First-principles data

In6RhBa [#123] was studied in DFT-r2SCAN, where its stiffness coefficient c11 equals 96.5 GPa, its stiffness coefficient c12 equals 34.1 GPa, its stiffness coefficient c13 equals 41.3 GPa, its stiffness coefficient c33 equals 92.5 GPa, its stiffness coefficient c44 equals 25.2 GPa and its stiffness coefficient c66 equals 29.2 GPa. a SnSe(100) [Pnma]/t-HfO2(100) junction was studied in r2SCAN+rVV10, where its ideal work of separation equals 0.77 J m⁻², its shortest interatomic distance across the interface equals 2.29 Å and its dipole-induced potential shift at the interface equals 0.51 eV.